When Mn₂PCl (R3̄m) (under 6 GPa) is calculated with DFT (PBE), the calculated band gap is 0.5 eV.
We ran DFT (PBE) on In2AlGaN2As2 (Pmm2) (2 + 2 superlattice) and found that its mass density is 5.486 g/cm3, its mean nearest-neighbour (NN) spacing is 2.182 Å, its cell parameter a is 3.502 Å, its lattice parameter b is 3.941 Å, its unit-cell parameter c is 22.12 Å and its Ga–neighbour distance averaged over the 2 closest atoms is 2.036 Å.
We ran GLLB-SC on cubic potassium bismuthide (Fm3̄m) (under 1 GPa) (remark: doubtful) and found that its hole effective mass (harmonic mean over directions) is 0.639 m_0.
We ran DFT (PBEsol) on ZnCuSr₂Si₂ (P6̄m2) and found that its mass density is 4.42 g/cm3 and its DOS at EF is 0.26 per eV per atom.
We ran DFT (PBE) on WSiAs (P4/nmm) and found that its lowest zone-centre optic mode frequency (negative when imaginary) is 111.4 cm-1.
When NaCl-type gadolinium monoxide is calculated with DFT (PBE), the mass density is 9.75 g/cm3, the E_compound − E_competing phases is 85 meV/atom, the E_coh per atom is 6.20 eV per atom and the DOS at EF is 0.56 per eV per atom.
When TiWC₂ (Pmm2) is calculated with r2SCAN meta-GGA, the Poisson's ratio from the Hill-averaged bulk and shear moduli is 0.295, the longitudinal sound speed in the polycrystalline material is 6.802 km s⁻¹, the speed of sound (shear waves, polycrystal) is 3.666 km s⁻¹ and the Debye temperature from elastic wave velocities is 554.5 K.
We ran PBEsol+DMFT at 600 K with a fixed double counting, paramagnetic on Co₂H (P3̄m1) (double counting: fixed, kelvin: 600) and found that its DMFT-calculated electronic gap of the paramagnet is 0.0 eV, its mass renormalisation factor within DMFT is 2.1, its DMFT-calculated electronic heat capacity coefficient per f.u. is 41.8 mJ/(mol K²), its max. long-lived local moment mz (DMFT, PM phase) is 0.7 μB and its maximum root-mean-square z component of the instantaneous local moment in DMFT is 1.56 μB.
We ran DFT (PBEsol) on Pb₂PdZr₆ (P6̄2m) and found that its ΔEf is -0.3 eV per atom.
We ran r2SCAN meta-GGA on CuGeF₇ (Imma) and found that its mass density is 3.90 g/cm3, its E_compound − E_competing phases is 1 meV/atom and its E_coh per atom is 3.69 eV per atom.
We ran r2SCAN+D4 on Li4(OH)2Se (C2/m) and found that its ΔEf is -1.5 eV per atom.
When Zr₂CN (R3̄m) is calculated with r2SCAN meta-GGA, the mass density is 6.88 g/cm3, the E_coh per atom is 7.47 eV per atom and the DOS at EF is 0.25 per eV per atom.
We ran r2SCAN meta-GGA on Zr₃Ca₇Sb₂O₁₈ (P1) and found that its net magnetization is 0.0 μB per atom.
We ran HSE06 hybrid DFT on VCsI₃ (P6₃/mmc) and found that its calculated band gap is 3.6 eV.
We ran r2SCAN meta-GGA on Al₃FeSc₃Si₂ (P6̄2m) (nonmagnetic calculation) and found that its ΔEf is -0.6 eV per atom.
We ran DFT-LDA on Al₄Co (I4/mmm) and found that its average DOS within approximately ±0.2 eV of the Fermi level is 0.436 states/eV per atom.
When InPt₂Zr₂Sb (P4̄m2) is calculated with r2SCAN meta-GGA, the maximum eigenvalue of the hole effective-mass tensor is 1.00 m_0, the m*_DOS,h is 0.51 m_0, the splitting between the top two valence bands at the VBM is 1.07 eV, the smallest separation ΔE_min to the next band for near-edge hole states is 0.97 eV, the contrast between electron and hole directions is 13.9 and the averaged effective mass of the heavier carrier type (electron or hole) is 1.03 m_0.
When Tc3N2 (P3m1) is calculated with r2SCAN meta-GGA, the net magnetization is 0.0 μB per atom.
We ran DFT (PBEsol) on NiSn2 (P-3m1) (remark: without LO-TO splitting) and found that its highest optical phonon frequency at Γ is 205 cm-1.
When RbAgO2 (Cmcm) is calculated with DFT (PBE), the mean atomic volume is 23 A^3/atom.
We ran r2SCAN, static, by perturbation theory on chalcopyrite lithium aluminum telluride and found that its static powder SHG coefficient is 15.60 pm/V and its maximum static nonlinear optical coefficient d over all directions for parallel polarisations is 21.32 pm/V.
When AlWHfC (P6̄m2) is calculated with r2SCAN meta-GGA, the ΔEf is -0.4 eV per atom.
When SnTlTe₂ (R3̄m) is calculated with r2SCAN+rVV10, the ΔEf is -0.3 eV per atom.
We ran HSE06 hybrid DFT on AlCdSbSe (Pmn2₁) and found that its calculated band gap is 1.5 eV.